DFT results

r2SCAN+U predicts that Co3Mn3Sn2O16 (Cm) has a B_0 of 147 GPa.
r2SCAN predicts that MnFe14Rh (Cmmm) has an average vacancy-set energy of 1.72 eV.
r2SCAN + SOC gives zinc selenate (I-4) an energy separation of the spin-split valence bands of 0.00 meV and a magnitude of the conduction-band spin splitting of 0.00 meV.
r2SCAN predicts that MgRuRhSb (F-43m) has a shortest Mg–Rh distance of 2.71 angstrom, a shortest Mg–Ru distance of 2.71 angstrom and a shortest Ru–Sb distance of 2.71 angstrom.